crystal & symmetry & method & bulk elastic modulus [GPa] & experiment \\
\hline
orthorhombic Ca₂ZrO₄ & Pbam & DFT-r2SCAN & 134 & - \\
monoclinic NH₄VO₂(SO₄)·3H₂O & P2₁ & r2SCAN+rVV10 & 38 & - \\
monoclinic Cd₂Sn₂HgTe₅ & Cm & PET-OMAD-S (machine-learned potential) & 51 & - \\
tetragonal Gd₂CuO₄ (gadolinium copper oxide) & I4/mmm & DFT-r2SCAN & 157 & - \\
orthorhombic Na₂MgSiO₄ & Pna2₁ & DFT-r2SCAN & 79 & - \\
rhombohedral KCd₄As₃ & R-3m & r2SCAN+rVV10 & 41 & - \\
zinc-blende copper monobromide & - & DFT-r2SCAN & 50 & bulk modulus = 38.7 GPa \\
YAg3Zn2 & P63/mmc & DFT-r2SCAN & 83 & - \\